DFT results

ZrPtGe<sub>2</sub> (space group P4/nmm)
functional: HSE06
volume of the unit cell: 137.7 Å³
number of formula units Z: 2

YbPO4 (space group I41/amd)
functional: revTPSS
unit cell volume: 282.7 Å³
number of formula units Z: 4